Crystal & Symmetry & System & Functional & Remark & Result \\
\hline
K$_2$HgAuCl$_6$ & No. 12 & - & r2SCAN+rVV10 & - & electron mass (along b) 2.2 m_e; electron mass (along c) 9.0 m_e \\
Sm$_3$AlO$_6$ & No. 36 & - & DFT-r2SCAN & without LO-TO splitting & highest zone-center phonon 739 cm⁻¹ \\
Ba3Al5 & P63/mmc & (0001) surface & DFT-r2SCAN & - & work function 2.35 eV \\
Mo$_6$Ni$_7$ & No. 166 & +3% uniaxial strain along [1-100] & PET-OMAD-S (machine-learned potential) & - & volume 12.6 Å³ per atom \\